Computed values

According to DFT (r2SCAN), CaMnCuGe2 (space group I-4m2) has a Ge 4p orbital occupancy per atom of 3.6 and an occupied Ge 4p band center relative to the Fermi level of -3.05 eV.
According to DFT (r2SCAN), calcium lanthanum platinum germanide (CaLa2Pt4Ge3) (space group P-4m2) has a Ge 4s orbital occupancy per atom of 1.5, an occupied Ge 4s band center relative to the Fermi level of -9.07 eV, a Ge 4p orbital occupancy per atom of 3.0 and an occupied Ge 4p band center relative to the Fermi level of -3.43 eV.
According to r2SCAN+rVV10, thallium yttrium protactinium telluride (Tl4Y3PaTe8) (space group R-3m) has a Tl 6s orbital occupancy per atom of 1.9, an occupied Tl 6s band center relative to the Fermi level of -6.12 eV, a Tl 6p orbital occupancy per atom of 1.0, an Y 4d orbital occupancy per atom of 1.9, a Pa 6d orbital occupancy per atom of 2.3 and a Pa 5f orbital occupancy per atom of 2.0.
According to r2SCAN+rVV10, cesium rubidium indium bromide (CsRb3In2Br6) (space group C2/m) has an In 5p orbital occupancy per atom of 0.8, a Br 4p orbital occupancy per atom of 5.6 and a barycentre of the filled part of the Br 4p band referenced to the valence band edge E_v of -1.69 eV.